In the lab, PbO2 (P42/mnm) shows a density of 9.4 g/cm³ (298 K). Calculations on β-lead dioxide (No. 136) with DFT-r2SCAN yield a density of 9.39 g/cm³.
With DFT-HSE06, we obtain for ordered MgPbSb0.5P0.5As (No. 1) a density of 5.327 g/cm³, a mean distance to the nearest neighbour of 2.633 Å, a lattice constant a of 6.196 Å, a lattice constant b of 6.219 Å, a lattice constant c of 12.39 Å and a mean distance from the Pb site to its 4 nearest neighbours of 2.729 Å.
With DFT-r2SCAN, we obtain for melt-quenched amorphous Cu57Zr43 (at.%) (remark: a learned potential made the glass) a density of 7.580 g/cm³, a mean coordination of 12.077, a mean bond length of 2.851 Å and a formation energy of -0.062 eV/atom.
Calculations on Ca4As2HBr (No. 166) (R-3m site ordering, fraction of unlike pairs = 20%) with DFT-r2SCAN yield a density of 3.096 g/cm³, a mean distance to the nearest neighbour of 2.868 Å, a lattice constant a of 4.232 Å and a lattice constant c of 81.14 Å.
With r2SCAN+rVV10, we obtain for ordered PbSe0.5Te0.5 (No. 31) a density of 8.072 g/cm³, a mean distance to the nearest neighbour of 3.069 Å, a lattice constant a of 4.472 Å, a lattice constant b of 12.66 Å, a lattice constant c of 4.514 Å and a mean distance from the Pb site to its 3 nearest neighbours of 3.082 Å.
With DFT-r2SCAN, we obtain for Zr5Sn3Si (P63/mcm) a density of 7.29 g/cm³, an energy above competing phases of -49 meV/atom, a cohesive energy of 5.54 eV/atom and a states at Fermi level of 0.52 per eV per atom.
Calculations on glassy TiO2–La2O3–Al2O3 (68.4 mol% TiO2, 23.7 mol% La2O3, 7.9 mol% Al2O3) with r2SCAN+rVV10 (remark: a learned potential made the glass) yield a density of 4.88 g/cm³.
Calculations on Y2AgTe (No. 63) with DFT-r2SCAN yield a density of 6.30 g/cm³, an energy above competing phases of 16 meV/atom, a cohesive energy of 4.27 eV/atom and a states at Fermi level of 0.57 per eV per atom.
Calculations on melt-quenched amorphous Fe60Co20Zr6B14 (at.%) with DFT-r2SCAN (remark: a learned potential made the glass) yield a density of 7.60 g/cm³.
In the lab, U2N2Te (I4/mmm) shows a density of 10.64 g/cm³ ((Na0.25Bi0.75)2O2Cl type, X-ray density). Calculations on U2N2Te (No. 139) with DFT-r2SCAN yield a density of 10.76 g/cm³ and a cohesive energy of 6.23 eV/atom.
Measurements on BaMoO3 (cubic perovskite, Pm-3m) find a density of 7.08 g/cm³ (theoretical density). With r2SCAN+U, we obtain for BaMoO3 (No. 8) a density of 6.41 g/cm³.
Calculations on LaLuSe3 (No. 62) with r2SCAN+rVV10 yield a density of 7.20 g/cm³, an energy above competing phases of 31 meV/atom and a cohesive energy of 5.58 eV/atom.
Calculations on Mg3SnP2Se2 (No. 123) with r2SCAN+rVV10 yield a density of 4.21 g/cm³, an energy above competing phases of 173 meV/atom, a cohesive energy of 3.44 eV/atom and a states at Fermi level of 0.28 per eV per atom.
With DFT-r2SCAN, we obtain for HfTiNbRh (P4mm) (remark: elastically unstable) a density of 10.2 g/cm³.
Calculations on CsRbThSrS4 (No. 10) with DFT-HSE06 yield a density of 4.387 g/cm³, a mean distance to the nearest neighbour of 2.984 Å, a lattice constant a of 7.499 Å, a lattice constant b of 4.297 Å, a lattice constant c of 8.190 Å and a β of the conventional cell of 107.1 °.
Calculations on glassy Ga11Sb7Se82 (at.%) with r2SCAN+rVV10 yield a density of 4.533 g/cm³, a Young's modulus of 17.032 GPa, a mean bond length of 2.437 Å and a formation energy of -0.134 eV/atom.
With r2SCAN+rVV10, we obtain for In27BiP26 (No. 216) a density of 4.89 g/cm³, an energy above competing phases of 12 meV/atom and a cohesive energy of 3.41 eV/atom.
Experimentally, AlAsO4 (P3121) has a density of 3.25 g/cm³ (trigonal, 298 K). Calculations on AlAsO4 (P3121) with r2SCAN+rVV10 yield a density of 3.45 g/cm³, an energy above competing phases of 35 meV/atom and a cohesive energy of 5.24 eV/atom.
Calculations on Sn4Cd2Te5S (Cmmm) with DFT-r2SCAN yield a density of 6.279 g/cm³, a mean distance to the nearest neighbour of 2.880 Å, a lattice constant a of 6.282 Å, a lattice constant b of 18.34 Å, a lattice constant c of 6.290 Å and a mean distance from S to its 6 nearest neighbours of 2.984 Å.
With DFT-r2SCAN, we obtain for NiInGe (No. 129) a density of 7.89 g/cm³, an energy above competing phases of 27 meV/atom, a cohesive energy of 3.80 eV/atom and a states at Fermi level of 0.33 per eV per atom.
With r2SCAN+rVV10, we obtain for amorphous Ta51Te49 oxide (remark: a learned potential made the glass) a density of 6.527 g/cm³, a Young's modulus of 66.212 GPa, a mean coordination of the cations of 4.835, a mean bond length of 1.959 Å and a formation energy of -2.155 eV/atom.
Calculations on Rb8Li8Mg7CoO16 (No. 8) with DFT-r2SCAN yield a density of 3.67 g/cm³, an energy above competing phases of 27 meV/atom and a cohesive energy of 4.04 eV/atom.
With DFT-r2SCAN, we obtain for Sc3B4O (No. 166) a density of 3.93 g/cm³, an energy above competing phases of 1 meV/atom, a cohesive energy of 6.47 eV/atom and a states at Fermi level of 0.24 per eV per atom.
Calculations on In8P7As (F-43m) with DFT-r2SCAN yield a density of 4.815 g/cm³, a mean distance to the nearest neighbour of 2.563 Å, a lattice constant a of 11.86 Å and a mean distance from the In site to its 4 nearest neighbours of 2.569 Å.